Computed values

DFT-LDA gives K4In4As3P (P1) (remark: doubtful: the gap is so narrow that the bands may be inverted) a me* of 0.15 m_e.
r²SCAN+rVV10 predicts that Cs2KPb2Cl7 (I4/mmm) has a me* of 0.44 m_e.
r²SCAN predicts that AgSbSe2F6 (C2/c) has a me* of 1.80 m_e.
HLE17 predicts that CaZn3O4 (P-43m) has a me* of 0.35 m_e.
r²SCAN+rVV10 gives Rb2RaBr4 (I-42d) a me* of 0.32 m_e.
r²SCAN predicts that CsCl-type SrTe has a me* of 0.37 m_e.
GGA-PBEsol gives B4P2AsSb (Cm) (remark: doubtful) a me* of 0.30 m_e.
GGA-PBEsol predicts that SrPtSb2O6 (R3) has a me* of 0.91 m_e.
r²SCAN+rVV10 predicts that C11H18O3 (P2_1) has a me* of 4.10 m_e.
r²SCAN+rVV10 gives MnNiCl6 (P-31m) a me* of 1.64 m_e.
r²SCAN+U gives FrCe(SO4)2 (P-3) a me* of 42.00 m_e.
MS-B86bl gives NaSr2AcTe4 (P2/m) a me* of 0.42 m_e.